{"formula": "F6 Mg1 Na4", "sg": "R-3c, #167", "xc": "HSE06", "calculated bandgap energy [eV]": 8.5}
{"formula": "La1 S6 Sb3", "sg": "P21/m, #11", "xc": "HSE06", "calculated bandgap energy [eV]": 1.6}
{"formula": "MgSnVCl6", "sg": "P-31c", "xc": "HSE06", "calculated bandgap energy [eV]": 3.4}
{"formula": "Na2InH5", "sg": "P4/mmm", "xc": "r2SCAN0", "calculated bandgap energy [eV]": 2.4}
{"formula": "K3ReO4", "sg": "I-42m", "xc": "HSE06", "calculated bandgap energy [eV]": 3.4}
{"formula": "rhombohedral silver fulminate (AgNCO)", "case": "at 4 GPa", "xc": "PBEsol", "calculated bandgap energy [eV]": 2.9}
{"formula": "SmTaON2", "sg": "P212121", "xc": "r2SCAN", "remark": "4f levels left out", "calculated bandgap energy [eV]": 1.7}
{"formula": "P1 Sn1 Te3", "sg": "Pc, #7", "xc": "HSE06", "calculated bandgap energy [eV]": 1.1}
{"formula": "Cu1 Nb1 Ru2 W2", "sg": "P4mm, #99", "case": "cell parameters taken from Ta2NbRu2Cu", "xc": "HSE06", "calculated bandgap energy [eV]": 0.0}
{"formula": "Ag6Mo2O7ClF3", "sg": "P3m1", "xc": "HSE06", "calculated bandgap energy [eV]": 3.1}
{"formula": "Cl6 Os1 Pb1", "sg": "C2/c, #15", "xc": "HSE06", "calculated bandgap energy [eV]": 1.7}
{"formula": "Ge5 Sr1 Te6", "sg": "C2/m, #12", "xc": "r2SCANh", "calculated bandgap energy [eV]": 1.2}